First-principles data

| compound | symmetry | system | method | theoretical electronic band gap [eV] |
|---|---|---|---|---|
| hexagonal Ni<sub>7</sub>Zr | P-6m2 | - | DFT (PBEsol) | 0.00 |
| damiaoite (In<sub>2</sub>Pt) | - | (311) surface plane, 9.6 Å film | DFT-LDA | 0.00 |
| tetragonal Yb<sub>2</sub>Rb<sub>2</sub>SbAs | P4mm | - | HSE06 hybrid DFT | 1.55 |
| trigonal Ge<sub>4</sub>Ga<sub>4</sub>Bi<sub>4</sub>Se<sub>3</sub>S | P3m1 | - | vdW-DF-cx | 0.27 |
| triclinic BiSn<sub>3</sub>In<sub>3</sub> | P-1 | - | HSE06 hybrid DFT | 0.00 |
| triclinic C<sub>14</sub>H<sub>20</sub>O<sub>6</sub> | P-1 | - | HSE06 hybrid DFT | 4.48 |
| orthorhombic ordered In<sub>1.5</sub>Ga<sub>0.5</sub>F<sub>3</sub> | Fmmm | - | HSE06 hybrid DFT | 1.83 |
| tetragonal GaCuPdNi | I-4m2 | - | r2SCAN meta-GGA | 0.00 |
| orthorhombic Ag<sub>2</sub>Au<sub>6</sub>Ge(010) slab | Cmmm | 7.0 Å film | HSE06 hybrid DFT | 0.00 |
| Cu6SeS2 | P41212 | - | HSE06 hybrid DFT | 1.55 |
| YSb3Te6 | P21/m | - | HSE06 hybrid DFT | 0.70 |
| tetragonal In<sub>2</sub>SSe<sub>2</sub> | I4<sub>1</sub>md | - | HISS | 2.71 |